Simulation summary

PET-MAD-S 1.6 (machine-learned potential) gives hcp Ag a cell volume (2 atoms) of 34.94 Å³ and a volume per atom of 17.47 Å³. PET-MAD-S 1.6 (machine-learned potential) gives InGa5ScSb7 (space group R3m) a cell volume (hexagonal axes) of 1292 Å³, a number of formula units Z of 3 and a volume per atom of 30.75 Å³.